Calculated properties

With r²SCAN, we obtain for the (0001) surface plane of Sc3TiO6 in R-3 a surface ionization energy of 2.94 eV.

Calculations on a sodium chloride (100)/KTbS2 (10-14) heterostructure with r2SCAN+rVV10 with HSE06 band edges (remark: 4f levels left out) yield a valence offset (film less substrate) of -2.58 eV and a conduction offset (film less substrate) of 0.963 eV.